DFT results

## Ag2Br4Hg [I-4]
r2SCAN+SOC results
unit cell volume: 443.1 Å³
number of formula units Z: 2